Compound, Space group, Case, Functional, Remark, Result, experiment
La2Te3, P-4m2, no spin, r²SCAN+rVV10, -, crystal density 6.14 g/cm³; atomization energy per atom 5.03 eV/atom, "La2Te3 (I-43d): cohesive energy = 4.76 eV per atom (heats of formation); La2Te3 (Th3P4-defect structure, I-43d): density = 6.6 g/cm³"
amorphous 73SnO2·27ZrO2, -, -, r²SCAN+rVV10, a learned potential made the glass, volumetric mass density 6.10 g/cm³, -
Ag1 Ga1 Mg2 S4, "I-42m, tetragonal", -, r2SCAN meta-GGA, -, crystal density 3.33 g/cm³; energy relative to competing phases 12 meV per atom; atomization energy per atom 3.76 eV/atom, -
Nb1 O5 Ta1, "P2_1/m, monoclinic", -, r2SCAN meta-GGA, -, crystal density 6.04 g/cm³; energy relative to competing phases 14 meV per atom; atomization energy per atom 7.06 eV/atom, -
La2 Ni1, "C2/m, monoclinic", -, r2SCAN meta-GGA, -, crystal density 6.59 g/cm³; energy relative to competing phases 17 meV per atom; atomization energy per atom 4.36 eV/atom; N(E_F) 0.91 per eV per atom, -
Cu3 Fe1 Ga1 O9 Rh3, "P3m1, trigonal", -, r²SCAN+U, -, crystal density 6.56 g/cm³; energy relative to competing phases 42 meV per atom, -
Cl8 K1 Rb2 Sn2, "P-1, triclinic", -, r2SCAN meta-GGA, -, crystal density 2.281 g/cm³; nearest-neighbor distance averaged over all atoms 2.794 Å; a 8.454 Å; b 8.963 Å; c-axis lattice parameter 9.266 Å; average nearest-neighbor distance around Sn (CN = 6) 2.762 Å, -
amorphous 59.2SnO2·21.8In2O3·19Ga2O3, -, -, r²SCAN+rVV10, a learned potential made the glass, volumetric mass density 6.40 g/cm³, -
CdSnBi2, I-42d, -, r²SCAN+rVV10, -, crystal density 7.18 g/cm³; energy relative to competing phases 82 meV per atom; atomization energy per atom 2.39 eV/atom; N(E_F) 0.04 per eV per atom, -
Ge1 O8 Th1 Zr2, "C2, monoclinic", -, r2SCAN meta-GGA, -, crystal density 6.94 g/cm³; atomization energy per atom 7.01 eV/atom, -
Ga3 Rh10 Ti7, "C2/m, monoclinic", -, r2SCAN meta-GGA, -, crystal density 9.00 g/cm³; energy relative to competing phases 18 meV per atom; atomization energy per atom 5.66 eV/atom; N(E_F) 0.34 per eV per atom, -
Ba2MoTcO6, I4/mmm, -, r2SCAN meta-GGA, -, crystal density 7.10 g/cm³; energy relative to competing phases 30 meV per atom; atomization energy per atom 5.83 eV/atom; N(E_F) 0.23 per eV per atom, -
amorphous As22Sb39Te39, -, -, r²SCAN+rVV10, a learned potential made the glass, volumetric mass density 5.79 g/cm³, -
Sc3TaN4, Cmmm, -, r2SCAN meta-GGA, -, crystal density 7.01 g/cm³; energy relative to competing phases 35 meV per atom; atomization energy per atom 6.90 eV/atom; N(E_F) 0.21 per eV per atom, -
C1 In1 Nb1 Zr1, "P-3m1, trigonal", -, r2SCAN meta-GGA, -, crystal density 7.568 g/cm³; nearest-neighbor distance averaged over all atoms 2.447 Å; a 3.274 Å; c-axis lattice parameter 14.70 Å; mean distance between the zirconium site and the 3 closest atoms 2.274 Å, -
amorphous Co79Ta11Fe10, -, -, r2SCAN meta-GGA, a learned potential made the glass; some cells are partly ordered, volumetric mass density 10.2 g/cm³, -